{"formula": "C6H16N2O6P2Pb", "sg": "C2/c", "xc": "r2SCAN+rVV10", "dE_g/dP [meV/GPa]": 23.1, "calculated ∂Eg/∂(ln V) [eV]": -0.52, "calculated V(∂Eg^dir/∂V) [eV]": -0.48, "hydrostatic bulk modulus [GPa]": 22.5}
{"formula": "Pb4La2O7", "sg": "P-1", "xc": "r2SCAN+rVV10", "dE_g/dP [meV/GPa]": -137, "calculated ∂Eg/∂(ln V) [eV]": 4.15, "calculated V(∂Eg^dir/∂V) [eV]": 3.06, "hydrostatic bulk modulus [GPa]": 30.2}